Calculated properties

Compound & Symmetry & Theory & Result \\
\hline
InAl3P2SbAs & Amm2 & SG4 & cell volume 384.3 Å³; number of atoms in the cell 16; volume per atom 24.02 Å³ \\
Li$_{5}$CuO$_{4}$ & C2/m, #12 & MACE-MPA-0 (machine-learned potential) & cell volume (Z = 2) 200.7 Å³; volume per atom 10.03 Å³ \\
CsRhTe$_{2}$ & R$\bar{3}$m, #166 & BEEF-vdW & cell volume (hexagonal axes, Z = 3) 388.1 Å³ \\
K2GaAlS4 & I-4 & r²SCAN & cell volume 401.4 Å³; number of atoms in the cell 16 \\
Ti$_{6}$C & P$\bar{3}$1m, #162 & PET-OMAD-S (machine-learned potential) & cell volume (7 atoms) 106.4 Å³ \\
C15 ZrCr$_{2}$ & - & rVV10 & cell volume (24 atoms) 368.4 Å³ \\
Sc$_{3}$Si & P6$_{3}$/mmc, #194 & HSE06 & cell volume (Z = 2) 160.4 Å³ \\
OsO2F4 & P61 & HSE06+D3(BJ) & cell volume 606.2 Å³; number of atoms in the cell 42 \\
chalcopyrite-type ZnSiP$_{2}$ & - & PET-OMat-S (machine-learned potential) & cell volume (Z = 4) 309.0 Å³; volume per atom 19.31 Å³ \\
CdBe4SSe4 & I-4m2 & r²SCAN & cell volume (20 atoms) 371.4 Å³; volume per atom 18.57 Å³ \\
Rb$_{5}$Al$_{4}$F$_{17}$ & P4/mmm, #123 & r²SCAN & cell volume (26 atoms) 377.8 Å³; volume per atom 14.53 Å³ \\
TaMoCoPt & Pmmm & r²SCAN & cell volume 57.96 Å³; number of atoms in the cell 4 \\
Mg2TiO4 & P-1 & r²SCAN & cell volume 81.07 Å³; number of atoms in the cell 7 \\
TaNbCN & R3m, #160 & r²SCAN & cell volume (hexagonal axes, Z = 3) 133.0 Å³; volume per atom 11.08 Å³ \\
CuTlTe$_{2}$ & I$\bar{4}$2d, #122 & SOGGA & cell volume 482.8 Å³; number of formula units Z 4 \\
RhPt$_{3}$ & I4/mmm, #139 & r2SCAN+rVV10 & cell volume 118.7 Å³; number of atoms in the cell 8 \\
InSb$_{2}$Te$_{3}$Se & Pm, #6 & rev-vdW-DF2 & cell volume (Z = 2) 426.7 Å³ \\
HfTaMn & Imma, #74 & r²SCAN & cell volume 207.7 Å³; number of formula units Z 4; volume per atom 17.31 Å³ \\
Co$_{15}$Ni$_{2}$Pb & P4/nmm, #129 & r²SCAN & cell volume 430.2 Å³; number of atoms in the cell 36 \\
Ba$_{3}$BeN$_{2}$O & P4/mmm, #123 & HSE06 & cell volume 143.7 Å³; number of atoms in the cell 7 \\
InS & P6$_{3}$/mmc, #194 & rev-vdW-DF2 & cell volume (8 atoms) 214.0 Å³ \\
Pb$_{5}$S$_{2}$Se$_{3}$ & C2/m, #12 & MACE-MPA-0 (machine-learned potential) & cell volume 580.8 Å³; number of formula units Z 2 \\
BaAgP & P$\bar{6}$m2, #187 & HSE06 & cell volume 78.66 Å³; number of formula units Z 1; volume per atom 26.22 Å³ \\
Na$_{2}$TaNbO$_{6}$ & R3, #146 & GGA-PBE & cell volume (hexagonal axes) 368.4 Å³; number of formula units Z 3 \\
GaWO4F & P4/nmm, #129 & GGA-PBEsol & cell volume (14 atoms) 184.5 Å³ \\
SrW$_{4}$C$_{4}$ & I4/m, #87 & r²SCAN & cell volume 236.5 Å³; number of formula units Z 2 \\
Ni$_{2}$PtAg$_{5}$ & Cmmm, #65 & EAM (force field) & cell volume 245.0 Å³; number of formula units Z 2 \\
TiTaNbC$_{3}$ & P3m1, #156 & rev-vdW-DF2 & cell volume 65.26 Å³; number of atoms in the cell 6 \\
Sr(OH)$_{2}$ & Pnma, #62 & optB86b-vdW & cell volume 231.0 Å³; number of formula units Z 4 \\
TiWVC$_{3}$ & P3m1, #156 & HSE06 & cell volume 57.63 Å³; number of formula units Z 1 \\
TiV$_{2}$Sb & P4$_{2}$/mmc, #131 & BEEF-vdW & cell volume 127.0 Å³; number of formula units Z 2 \\
In$_{2}$AlP$_{2}$Sb & P3m1, #156 & HSE06 & cell volume (Z = 1) 160.3 Å³; volume per atom 26.71 Å³ \\